Within r²SCAN, orthorhombic ordered Ga0.25Al0.75P0.75As0.25 [Pmm2] is found to have a unit cell volume of 168.4 Å³ and a number of atoms in the cell of 8.
Ta4VW2Sn2 [I4/mmm] was studied in r²SCAN, where its cell volume V equals 324.5 Å³ and its number of formula units Z equals 2.
tetragonal BiIn2LiS2 [I-4m2] was studied in r²SCAN+D3(BJ), where its unit cell volume equals 319.8 Å³ and its number of atoms in the cell equals 12.
Within PET-MAD-S 1.6 (machine-learned potential), Sr5CaO6 [C2/m] is found to have a cell volume (Z = 2) of 400.3 Å³.
BaAu2Sn2 [I4/mmm] was studied in PET-OMAD-S (machine-learned potential), where its volume of the unit cell equals 256.8 Å³ and its number of atoms in the cell equals 10.
cubic RuSc2Zn [Fm-3m] was studied in r²SCAN, where its volume of the unit cell equals 275.2 Å³ and its number of formula units Z equals 4.
trigonal Br6MgRbSb [P312] was studied in HSE, where its cell volume (Z = 1) equals 340.3 Å³.
rhombohedral N8Si3Zr3 [R-3m] was studied in HSE, where its cell volume (hexagonal axes) equals 453.4 Å³ and its number of formula units Z equals 3.
Within PET-MAD-S 1.6 (machine-learned potential), cubic F2Sr is found to have a unit cell volume of 194.6 Å³, a number of formula units Z of 4 and a volume per atom of 16.22 Å³.
Within r²SCAN, Na2BeSiSe4 [C2] is found to have a unit cell volume of 373.3 Å³ and a number of formula units Z of 2.
cubic CaF8Pb3 [Pm-3m] was studied in GGA-PBEsol, where its cell volume (12 atoms) equals 193.4 Å³.
tetragonal AgRu7 [P4/mmm] was studied in SevenNet-0 (machine-learned potential), where its cell volume equals 116.2 Å³ and its number of atoms in the cell equals 8.
Within PET-OMAD-S (machine-learned potential), TiOsIrIn [F-43m] is found to have a unit cell volume of 246.6 Å³ and a number of formula units Z of 4.
tetragonal ordered SrHf0.5Zr0.5O3 [P4/mbm] was studied in GGA-PBEsol, where its volume of the unit cell (20 atoms) equals 271.8 Å³.
Within HSE, rhombohedral Ba3Si2Te6 [R-3c] is found to have a cell volume (hexagonal axes, Z = 6) of 2602 Å³.
Within GGA-PBEsol, orthorhombic Bi2SbTi [Cmc21] is found to have a unit cell volume (16 atoms) of 391.9 Å³ and a volume per atom of 24.49 Å³.